Formula, Space group, Method, Remark, Result
orthorhombic HgSi2H6, Pnnm, r2SCAN+D4, -, unit cell volume 256.0 Å³; number of atoms in the cell 18
rhombohedral PbB2SiO6, R-3, MACE-MPA-0 (machine-learned potential), -, "unit cell volume (hexagonal axes, Z = 3) 318.4 Å³"
cubic NbFePb2O6, Fm-3m, MS0, not the ground state; doubtful, unit cell volume (Z = 4) 483.7 Å³
cubic Ga3Ni8NbMg3Ge, Pm-3m, r2SCAN, -, unit cell volume (16 atoms) 203.2 Å³
rhombohedral ZnCo4Zr2Y, R-3m, PBEsol, -, "unit cell volume (hexagonal axes, 24 atoms) 357.9 Å³"
rhombohedral Au4Cu2La, R-3m, r2SCAN, -, "unit cell volume (hexagonal axes, Z = 3) 405.7 Å³"
cubic BeOs2Si, Fm-3m, PBE, -, unit cell volume (Z = 4) 191.7 Å³
CoNiSi4, R-3m, PBE, -, unit cell volume (hexagonal axes) 235.3 Å³; number of formula units Z 3; volume per atom 13.07 Å³
bcc Ta, -, PET-MAD-S 1.6 (machine-learned potential), -, unit cell volume 36.25 Å³; number of atoms in the cell 2
monoclinic ScCo3O6, C2/m, r2SCAN, -, unit cell volume (Z = 2) 198.0 Å³
hexagonal Sn3Zr5N, P63/mcm, r2SCAN, -, unit cell volume 357.5 Å³; number of atoms in the cell 18; volume per atom 19.86 Å³
cubic AuSrBaP, F-43m, r2SCAN, -, unit cell volume 458.1 Å³; number of atoms in the cell 16
cubic PrP, Fm-3m, r2SCAN+rVV10, -, unit cell volume (Z = 4) 209.9 Å³
trigonal Ta2ZrC3, P-3m1, PBE, -, unit cell volume 70.47 Å³; number of formula units Z 1
trigonal Ga3Co2Li, P-3m1, r2SCAN, -, unit cell volume 71.94 Å³; number of atoms in the cell 6
orthorhombic VTi2TaSi4, Pmmm, PET-OMat-S (machine-learned potential), -, unit cell volume (Z = 1) 116.7 Å³; volume per atom 14.58 Å³
TiVFeCo, F-43m, SevenNet-0 (machine-learned potential), -, unit cell volume 203.4 Å³; number of formula units Z 4
orthorhombic Pd4Ho3Ge4, Immm, r2SCAN, -, unit cell volume (Z = 2) 404.6 Å³
orthorhombic CoLiB4, Cmmm, r2SCAN, -, unit cell volume (Z = 4) 193.9 Å³
Zn3Al, R-3m, mBEEF, -, unit cell volume (hexagonal axes) 179.3 Å³; number of atoms in the cell 12
cubic Ti2YLaS6, Fm-3m, revPBE, -, unit cell volume (40 atoms) 852.3 Å³
tetragonal Ni2CoSi2, I4/mmm, PBEsol, -, unit cell volume 118.3 Å³; number of atoms in the cell 10; volume per atom 11.83 Å³
rhombohedral InSc2NaS4, R-3m, r2SCAN+rVV10, -, unit cell volume (hexagonal axes) 505.2 Å³; number of atoms in the cell 24; volume per atom 21.05 Å³
tetragonal MgBaTe2, P4/mmm, PBEsol, -, unit cell volume (4 atoms) 141.4 Å³
orthorhombic PuULiSe4, Imma, r2SCAN+rVV10, -, unit cell volume 815.6 Å³; number of formula units Z 4
NiCoO2, R-3m, r2SCAN+U, -, unit cell volume (hexagonal axes) 112.8 Å³; number of atoms in the cell 12; volume per atom 9.400 Å³
hexagonal CuPt, P63/mmc, vdW-DF2, -, unit cell volume (Z = 2) 68.56 Å³
trigonal PdTe2, P-3m1, vdW-DF2, -, unit cell volume (Z = 1) 89.70 Å³; volume per atom 29.90 Å³
orthorhombic ordered Al0.75Ga0.25As0.25Sb0.75, Pmm2, HSE06, -, unit cell volume 220.9 Å³; number of atoms in the cell 8
Sr4PbO5, I4/m, r2SCAN, -, unit cell volume 345.0 Å³; number of atoms in the cell 20
monoclinic PtCsP, P21/c, r2SCAN, -, unit cell volume (12 atoms) 341.9 Å³
orthorhombic Mg2BaS3, Immm, r2SCAN, -, unit cell volume (12 atoms) 277.8 Å³